First-principles data

PBEsol+D3(BJ) gives AlAsGeSe in P3m1 a lowest Γ-point phonon frequency excluding acoustic modes (imaginary reported as negative) of 56.20 1/cm.

DFT (PBEsol) gives AlCHfSc2 in P4/mmm a lowest Γ-point phonon frequency excluding acoustic modes (imaginary reported as negative) of 160.4 1/cm, an e-ph resistivity at 300 K (I ∥ ab) of 26.08 μΩ-cm, a phonon-limited resistivity along the c axis at 300 K of 20.43 μΩ-cm, a λ of 0.203 and an electronic MFP λe (T = 300 K) of 8.889 nm.

PET-MAD-S 1.6 (machine-learned potential) gives N2OZr2 in I4/mmm a lowest Γ-point phonon frequency excluding acoustic modes (imaginary reported as negative) of 160.3 1/cm, a mean κ_lat (T = 300 K) of 20.31 W/(m·K), a κL perpendicular to c at 300 K of 23.64 W/(m·K), a c-axis lattice thermal conductivity at 300 K of 13.63 W/(m·K) and a direction-averaged lattice contribution to the thermal conductivity at 300 K with every element isotopically pure of 20.60 W/(m·K).

MACE-MPA-0 (machine-learned potential) predicts that GaIr2Ta in I4/mmm has a lowest Γ-point phonon frequency excluding acoustic modes (imaginary reported as negative) of 98.44 1/cm.

DFT (PBEsol) predicts that CdLiNaO4Ti in I-4 has a lowest Γ-point phonon frequency excluding acoustic modes (imaginary reported as negative) of 137.7 1/cm, an average high-frequency dielectric constant of 3.635, a n∞ (orientational average) of 1.907 and a birefringence n∥ − n⊥ relative to the optic axis of 0.067.

DFT (PBEsol) predicts that ZrCuSi2 in P4/nmm has a lowest Γ-point phonon frequency excluding acoustic modes (imaginary reported as negative) of 143.2 1/cm.

PET-OMat-S (machine-learned potential) gives OSSr2 in R-3m (lattice fixed to that of Ba2OS) a lowest Γ-point phonon frequency excluding acoustic modes (imaginary reported as negative) of -90.09 1/cm.

r2SCAN meta-GGA predicts that CoCu5 in Cmmm has a lowest Γ-point phonon frequency excluding acoustic modes (imaginary reported as negative) of 159.2 1/cm.

GAM gives ordered Hg0.75Zn0.25Te in Pm a lowest Γ-point phonon frequency excluding acoustic modes (imaginary reported as negative) of 16.99 1/cm.

r2SCAN meta-GGA predicts that silicon carbide in P3m1 ((11-20) in-plane biaxial strain of +1.5%) has a lowest Γ-point phonon frequency excluding acoustic modes (imaginary reported as negative) of 169.8 1/cm.

DFT (PBEsol) predicts that K2PbSe2 in P-3m1 has a lowest Γ-point phonon frequency excluding acoustic modes (imaginary reported as negative) of 19.61 1/cm, an average high-frequency dielectric constant of 7.149 and a n∞ (orientational average) of 2.674.

HSE06 hybrid DFT predicts that BMg2OSc6 in Fm-3m has a lowest Γ-point phonon frequency excluding acoustic modes (imaginary reported as negative) of 68.97 1/cm.

PET-OMAD-S (machine-learned potential) gives Cd2ZnS2Te in P3m1 a lowest Γ-point phonon frequency excluding acoustic modes (imaginary reported as negative) of 33.08 1/cm.

DFT (PBEsol) gives Ag8CuNi in Cmmm (-1.5% biaxial strain in the (001) plane) a lowest Γ-point phonon frequency excluding acoustic modes (imaginary reported as negative) of 73.69 1/cm.

DFT (PBEsol) predicts that LuAlTa2O8 in Imm2 has a lowest Γ-point phonon frequency excluding acoustic modes (imaginary reported as negative) of 53.08 1/cm, an average high-frequency dielectric constant of 4.939, a mean κ_lat (T = 300 K) of 4.663 W/(m·K), a direction-averaged lattice contribution to the thermal conductivity at 300 K with every element isotopically pure of 4.663 W/(m·K) and a n∞ (orientational average) of 2.222.

DFT (PBEsol) predicts that Nb4B2SnTe in P-6m2 has a lowest Γ-point phonon frequency excluding acoustic modes (imaginary reported as negative) of 88.94 1/cm.